formula  symmetry  method  result
GaTi4Se8  F-43m  r²SCAN  PDOS(E$_F$) of gallium 4s orbitals per eV per atom of Ga 0.019; PDOS(E$_F$) of gallium 4p orbitals per eV per atom of Ga 0.021; PDOS(E$_F$) of titanium 3d orbitals per eV per atom of Ti 0.56; PDOS(E$_F$) of selenium 4p orbitals per eV per atom of Se 0.035
hexagonal BiTeF  P6$_3$mc, No. 186  SOGGA  frequency of the lowest Γ-point optical mode (negative values denote imaginary frequencies) 11.98 cm⁻¹; average high-frequency dielectric constant 9.984; directionally averaged long-wavelength refractive index 3.160
rhombohedral BiGaO$_3$  R3c, No. 161  r²SCAN  E$_{hull}$ 51 meV atom⁻¹; atomisation energy per atom 4.38 eV/atom; mass per unit volume 8.95 g/cm³; formation enthalpy with spin-orbit coupling -1.556 eV/atom
tetragonal La$_5$Bi$_4$As  I4/mmm, No. 139  r2SCAN+rVV10  density of states at the Fermi level 0.081 per eV per atom